Calculations on A15 Mo3Ir (-1% uniaxial strain along [111]) with PET-OMat-S (machine-learned potential) yield a frequency of the lowest Γ-point optical mode (negative values denote imaginary frequencies) of 93.39 cm-1.

Calculations on GaVO4 (space group F-43m, cubic) with LDA+U yield a frequency of the lowest Γ-point optical mode (negative values denote imaginary frequencies) of -59.07 cm-1.